Simulation summary

Sr2WCO6 in P-1
functional: vdW-DF3-opt1
unit cell volume: 120.2 Å³
number of formula units Z: 1

BaMg2P2 in I4/mmm
functional: PBEsol
unit cell volume (10 atoms): 233.3 Å³

Li2SnS3 in Imm2
functional: LDA
unit cell volume (12 atoms): 252.0 Å³

MoTa2VC2 in Pm
functional: r²SCAN+SOC
unit cell volume: 76.40 Å³
number of formula units Z: 1

Ca7Ge3N2 in I4/mmm
functional: r²SCAN
unit cell volume (24 atoms): 561.6 Å³

ScAgTe2 in P-3m1
functional: BEEF-vdW
unit cell volume (Z = 1): 109.8 Å³

GaVO3 in P-1
functional: r²SCAN+U
unit cell volume (Z = 2): 108.8 Å³

YScSb in P4/nmm
functional: r²SCAN
unit cell volume (Z = 2): 154.2 Å³
volume per atom: 25.70 Å³

NiZnGa in Pmmm
functional: PBEsol
unit cell volume (3 atoms): 43.87 Å³

Cu2InGaS4 in I-4
functional: r²SCAN
unit cell volume: 359.5 Å³
number of atoms in the cell: 16
volume per atom: 22.47 Å³

WMoO6 in Pmm2
functional: PBE
unit cell volume: 115.4 Å³
number of formula units Z: 1

BaMg3Te4 in Pm-3m
functional: WC
unit cell volume: 252.4 Å³
number of atoms in the cell: 8

Cu2ZnSiSe2S2 in C2
functional: HSE06
unit cell volume (16 atoms): 317.0 Å³

CdZnTe2 in P3m1
functional: SCAN
unit cell volume (4 atoms): 124.6 Å³
volume per atom: 31.16 Å³

Hg3Zn2SeTe4 in Imm2
functional: HSE06
unit cell volume (20 atoms): 628.8 Å³

Ba2MgAg3Ga4 in P-4m2
functional: r²SCAN
unit cell volume (10 atoms): 239.9 Å³